r²SCAN run on MgCd4SeTe4 [Cm, no. 8], neutral Kr_i, calculated in a cell of 30 atoms finished: largest shift of a host atom = 1.687 Å
r²SCAN run on TiHf2NbO8 [Cmmm, no. 65], neutral Li_i, calculated in a cell of 24 atoms finished: largest shift of a host atom = 0.188 Å
r²SCAN run on FeNi2GeO6 [R3, no. 146], neutral Ge_i, calculated in a cell of 40 atoms finished: largest shift of a host atom = 2.792 Å
r²SCAN+D3(BJ) run on HfZrSSe3 [P2/m], neutral Hf interstitial, 24-atom cell finished: largest shift of a host atom = 0.110 Å